Computed values

r²SCAN predicts that AgPu2O8 (C2/m) has a calculated smallest direct band-gap energy Eg,dir of 0.45 eV and a calculated E_gap with SO coupling of 0.19 eV. r²SCAN gives ScHfZnIn (P4mm) a net magnetization of 0.06 Bohr magnetons per atom. r²SCAN gives Tl3VO4 (Imm2) a maximum first-shell bond length around vanadium of 1.730 Å. r²SCAN + SOC gives SrAs2 (P2_1/c) a VB spin splitting of 0.00 meV, a spin-splitting coefficient αVB of 0.00 eV Å, a conduction-electron spin splitting of 0.00 meV and a linear spin-splitting coefficient of the conduction band of 0.00 eV Å. r²SCAN+rVV10 gives RbTlHg2Cl8 (P-1) a ΔE_hull of 50 meV atom⁻¹, an E_coh per atom of 2.36 eV per atom, a mass density of 4.67 g/cc and a DFT+SOC formation energy of -1.086 eV per atom. r²SCAN+SOC gives an Y2AuCuSi2(11-20) slab (P-6m2) (8.3 Å thick layer) a calculated E_gap of 0.00 eV. HSE06 predicts that a nearest-neighbor V_O–Ga_Ti pair in rutile TiO2 (P4_2/mnm) (remark: sensitive to the host's soft mode) has a charge-state transition level (2+/+) referenced to the VBM of 0.33 eV, a charge-state transition level (2+/+) under the CBM of 3.05 eV, a charge-state transition level (+/0) referenced to the VBM of 3.13 eV and a charge-state transition level (+/0) under the CBM of 0.26 eV. r²SCAN predicts that a CaRh2GaGe(100) slab (P4/nmm) (6.2 Å thick layer) has a surface energy σ of 1.34 J/m².